First-principles data

a model fitted to full electron-phonon transport (PBEsol, on bands fitted to HSE06's) gives Ba2P7Br [P21/m] a maximum p-type power factor (direction-averaged, from a model fitted to full matrix elements) of 3.9 μW/(cm K²) and an optimal orientation-averaged n-type S²σ from a model fitted to full e-ph matrix elements of 3.2 μW/(cm K²).